1. Ca2BiAlO6 (P2_1/c, No. 14), at 600 K: DFT-r2SCAN frequency below which phonons contribute 50% of κL 67 1/cm, frequency below which phonons contribute 90% of κL 263 1/cm
2. zirconia (Pnma, No. 62), at 600 K: DFT-r2SCAN frequency below which phonons contribute 50% of κL 90 1/cm, frequency below which phonons contribute 90% of κL 311 1/cm